r2SCAN meta-GGA gives hexagonal SrPt3Cu2 (P6/mmm) an energy above the ground-state hull of 0.0 meV per atom, an E_coh of 5.02 eV atom⁻¹, an electronic DOS g(EF) of 0.45 per eV per atom, a γ_bare of 6.42 mJ/(mol K²), a D_calc of 12.72 g cm⁻³ and a formation energy E_f calculated with spin–orbit coupling (SOC) of -0.565 eV atom⁻¹.
r2SCAN meta-GGA gives Fe2NiPt (I4/mmm) an energy above the ground-state hull of 7 meV per atom, an E_coh of 5.15 eV atom⁻¹, an electronic DOS g(EF) of 0.61 per eV per atom, a γ_bare of 5.76 mJ/(mol K²), a D_calc of 12.04 g cm⁻³ and a formation energy E_f calculated with spin–orbit coupling (SOC) of -0.235 eV atom⁻¹.
r2SCAN meta-GGA predicts that YVSn (P4/nmm) has an energy above the ground-state hull of 112 meV per atom, an E_coh of 4.48 eV atom⁻¹, an electronic DOS g(EF) of 0.93 per eV per atom, a γ_bare of 6.54 mJ/(mol K²), a D_calc of 6.12 g cm⁻³ and a formation energy E_f calculated with spin–orbit coupling (SOC) of -0.464 eV atom⁻¹.
r2SCAN meta-GGA gives orthorhombic Ac2CoSi3 (Fmmm) an energy above the ground-state hull of 9 meV per atom, an E_coh of 4.92 eV atom⁻¹, an electronic DOS g(EF) of 0.43 per eV per atom, a γ_bare of 6.06 mJ/(mol K²), a D_calc of 7.15 g cm⁻³ and a formation energy E_f calculated with spin–orbit coupling (SOC) of -0.626 eV atom⁻¹.
r2SCAN meta-GGA gives Hf6C4As (Cmcm) an energy above the ground-state hull of 0.0 meV per atom, an E_coh of 7.57 eV atom⁻¹, an electronic DOS g(EF) of 0.15 per eV per atom, a γ_bare of 4.0 mJ/(mol K²), a D_calc of 12.46 g cm⁻³ and a formation energy E_f calculated with spin–orbit coupling (SOC) of -1.074 eV atom⁻¹.
r2SCAN meta-GGA predicts that orthorhombic Zr2Co2Ga (Immm) has an energy above the ground-state hull of 52 meV per atom, an E_coh of 5.13 eV atom⁻¹, an electronic DOS g(EF) of 0.67 per eV per atom, a γ_bare of 7.85 mJ/(mol K²) and a D_calc of 7.69 g cm⁻³.
r2SCAN meta-GGA predicts that trigonal BaPt6B4 (P-3m1) has an energy above the ground-state hull of 4 meV per atom, an E_coh of 6.04 eV atom⁻¹, an electronic DOS g(EF) of 0.28 per eV per atom, a γ_bare of 7.3 mJ/(mol K²), a D_calc of 12.73 g cm⁻³ and a formation energy E_f calculated with spin–orbit coupling (SOC) of -0.472 eV atom⁻¹.
r2SCAN meta-GGA predicts that tetragonal Ho2CoGa8 (P4/mmm) has an energy above the ground-state hull of 9 meV per atom, an electronic DOS g(EF) of 0.32 per eV per atom, a γ_bare of 8.4 mJ/(mol K²) and a D_calc of 8.19 g cm⁻³.
r2SCAN meta-GGA gives orthorhombic Ca6Mg5Ga (Immm) an energy above the ground-state hull of 40 meV per atom, an E_coh of 2.14 eV atom⁻¹, an electronic DOS g(EF) of 0.66 per eV per atom, a γ_bare of 18.7 mJ/(mol K²) and a D_calc of 2.00 g cm⁻³.
r2SCAN meta-GGA gives tetragonal CaFeSi3 (I4mm) an energy above the ground-state hull of 176 meV per atom, an E_coh of 4.39 eV atom⁻¹, an electronic DOS g(EF) of 0.50 per eV per atom, a γ_bare of 5.85 mJ/(mol K²) and a D_calc of 3.74 g cm⁻³.
r2SCAN meta-GGA predicts that monoclinic V6Mn2Al (C2/m) has an energy above the ground-state hull of 77 meV per atom, an E_coh of 4.38 eV atom⁻¹, an electronic DOS g(EF) of 0.90 per eV per atom, a γ_bare of 19.17 mJ/(mol K²) and a D_calc of 6.15 g cm⁻³.
r2SCAN meta-GGA gives tetragonal V5RhGe2 (P-4m2) an energy above the ground-state hull of 0.0 meV per atom, an E_coh of 5.03 eV atom⁻¹, an electronic DOS g(EF) of 0.76 per eV per atom, a γ_bare of 14.24 mJ/(mol K²) and a D_calc of 7.88 g cm⁻³.
r2SCAN meta-GGA predicts that triclinic Ag4Mo2O9 (P-1) has an energy above the ground-state hull of 51 meV per atom, an E_coh of 4.40 eV atom⁻¹, an electronic DOS g(EF) of 0.30 per eV per atom, a γ_bare of 10.8 mJ/(mol K²) and a D_calc of 6.47 g cm⁻³.
r2SCAN meta-GGA predicts that tetragonal Y2CrAuC (P4/mmm) has an energy above the ground-state hull of 32 meV per atom, an E_coh of 5.10 eV atom⁻¹, an electronic DOS g(EF) of 0.34 per eV per atom, a γ_bare of 3.95 mJ/(mol K²), a D_calc of 7.55 g cm⁻³ and a formation energy E_f calculated with spin–orbit coupling (SOC) of -0.556 eV atom⁻¹.
r2SCAN meta-GGA predicts that tetragonal MnRh5 (P4/mmm) has an energy above the ground-state hull of 32 meV per atom, an E_coh of 5.20 eV atom⁻¹, an electronic DOS g(EF) of 1.02 per eV per atom, a γ_bare of 14.40 mJ/(mol K²) and a D_calc of 11.53 g cm⁻³.
r2SCAN meta-GGA gives orthorhombic CaY2AgAu2Al3 (Amm2) an energy above the ground-state hull of 44 meV per atom, an E_coh of 4.09 eV atom⁻¹, an electronic DOS g(EF) of 0.53 per eV per atom, a γ_bare of 11.25 mJ/(mol K²), a D_calc of 7.01 g cm⁻³ and a formation energy E_f calculated with spin–orbit coupling (SOC) of -0.689 eV atom⁻¹.
r2SCAN meta-GGA gives monoclinic Ca6Au3Zn (P21/m) an energy above the ground-state hull of 79 meV per atom, an E_coh of 2.97 eV atom⁻¹, an electronic DOS g(EF) of 0.62 per eV per atom, a γ_bare of 14.7 mJ/(mol K²), a D_calc of 5.11 g cm⁻³ and a formation energy E_f calculated with spin–orbit coupling (SOC) of -0.553 eV atom⁻¹.
r2SCAN meta-GGA gives orthorhombic La6Mg5Bi (Cmmm) an energy above the ground-state hull of 51 meV per atom, an E_coh of 3.15 eV atom⁻¹, an electronic DOS g(EF) of 0.77 per eV per atom, a γ_bare of 21.8 mJ/(mol K²), a D_calc of 5.09 g cm⁻³ and a formation energy E_f calculated with spin–orbit coupling (SOC) of -0.275 eV atom⁻¹.
r2SCAN meta-GGA gives tetragonal Ca2YAl (P4mm) an energy above the ground-state hull of 95 meV per atom, an E_coh of 3.11 eV atom⁻¹, an electronic DOS g(EF) of 0.65 per eV per atom, a γ_bare of 6.12 mJ/(mol K²) and a D_calc of 2.52 g cm⁻³.
r2SCAN meta-GGA gives tetragonal Lu3Ir2Hg (P4/mmm) an energy above the ground-state hull of 0.0 meV per atom, an E_coh of 5.49 eV atom⁻¹, an electronic DOS g(EF) of 0.42 per eV per atom, a γ_bare of 6.00 mJ/(mol K²), a D_calc of 15.17 g cm⁻³ and a formation energy E_f calculated with spin–orbit coupling (SOC) of -0.884 eV atom⁻¹.
r2SCAN meta-GGA gives ScPd7Au4 (P-1) an energy above the ground-state hull of 13 meV per atom, an E_coh of 4.24 eV atom⁻¹, an electronic DOS g(EF) of 0.33 per eV per atom, a γ_bare of 9.2 mJ/(mol K²), a D_calc of 13.63 g cm⁻³ and a formation energy E_f calculated with spin–orbit coupling (SOC) of -0.376 eV atom⁻¹.
r2SCAN meta-GGA gives tetragonal BaLa4Mg5 (P4/mmm) an energy above the ground-state hull of 16 meV per atom, an E_coh of 2.74 eV atom⁻¹, an electronic DOS g(EF) of 0.93 per eV per atom, a γ_bare of 21.9 mJ/(mol K²) and a D_calc of 4.05 g cm⁻³.
r2SCAN meta-GGA predicts that tetragonal Mg2FeRh4Sn (P4/mmm) has an energy above the ground-state hull of 24 meV per atom, an E_coh of 4.67 eV atom⁻¹, an electronic DOS g(EF) of 0.21 per eV per atom, a γ_bare of 4.00 mJ/(mol K²), a D_calc of 8.97 g cm⁻³ and a formation energy E_f calculated with spin–orbit coupling (SOC) of -0.530 eV atom⁻¹.
r2SCAN meta-GGA gives orthorhombic CaIr5P2 (Immm) an energy above the ground-state hull of 58 meV per atom, an E_coh of 6.15 eV atom⁻¹, an electronic DOS g(EF) of 0.49 per eV per atom, a γ_bare of 9.28 mJ/(mol K²), a D_calc of 14.24 g cm⁻³ and a formation energy E_f calculated with spin–orbit coupling (SOC) of -0.569 eV atom⁻¹.
r2SCAN meta-GGA gives LaCrN2 (Cmce) an energy above the ground-state hull of 99 meV per atom, an E_coh of 5.35 eV atom⁻¹, an electronic DOS g(EF) of 0.39 per eV per atom, a γ_bare of 3.68 mJ/(mol K²) and a D_calc of 6.48 g cm⁻³.
r²SCAN+rVV10 predicts that monoclinic RhPoAt (C2/m) has an energy above the ground-state hull of 0.0 meV per atom, an electronic DOS g(EF) of 0.04 per eV per atom, a γ_bare of 0.24 mJ/(mol K²), a D_calc of 9.71 g cm⁻³ and a formation energy E_f calculated with spin–orbit coupling (SOC) of -0.121 eV atom⁻¹.
r2SCAN meta-GGA predicts that cubic CoIrP (F-43m) has an energy above the ground-state hull of 0.0 meV per atom, an E_coh of 5.55 eV atom⁻¹, an electronic DOS g(EF) of 0.35 per eV per atom, a γ_bare of 2.46 mJ/(mol K²), a D_calc of 12.24 g cm⁻³ and a formation energy E_f calculated with spin–orbit coupling (SOC) of -0.461 eV atom⁻¹.
r2SCAN meta-GGA predicts that cubic ScHfCu2 (Fm-3m) has an energy above the ground-state hull of 61 meV per atom, an E_coh of 4.71 eV atom⁻¹, an electronic DOS g(EF) of 0.81 per eV per atom, a γ_bare of 7.60 mJ/(mol K²), a D_calc of 8.66 g cm⁻³ and a formation energy E_f calculated with spin–orbit coupling (SOC) of -0.163 eV atom⁻¹.
r2SCAN meta-GGA gives cubic Ti3Ni20B6 (Fm-3m) an energy above the ground-state hull of 0.0 meV per atom, an E_coh of 5.40 eV atom⁻¹, an electronic DOS g(EF) of 0.72 per eV per atom, a γ_bare of 49.0 mJ/(mol K²) and a D_calc of 8.09 g cm⁻³.
r2SCAN meta-GGA gives orthorhombic MnCu4Au3 (Pmma) an energy above the ground-state hull of 62 meV per atom, an E_coh of 3.70 eV atom⁻¹, an electronic DOS g(EF) of 0.29 per eV per atom, a γ_bare of 5.44 mJ/(mol K²), a D_calc of 13.1 g cm⁻³ and a formation energy E_f calculated with spin–orbit coupling (SOC) of -0.085 eV atom⁻¹.
r2SCAN meta-GGA gives monoclinic Sr2Au7In2 (C2/m) an energy above the ground-state hull of 59 meV per atom, an E_coh of 3.45 eV atom⁻¹, an electronic DOS g(EF) of 0.32 per eV per atom, a γ_bare of 8.4 mJ/(mol K²), a D_calc of 11.76 g cm⁻³ and a formation energy E_f calculated with spin–orbit coupling (SOC) of -0.507 eV atom⁻¹.
r²SCAN+U predicts that cubic CaCo3Pd4O12 (Im-3) has an energy above the ground-state hull of 113 meV per atom, an electronic DOS g(EF) of 0.37 per eV per atom, a γ_bare of 17.4 mJ/(mol K²) and a D_calc of 6.55 g cm⁻³.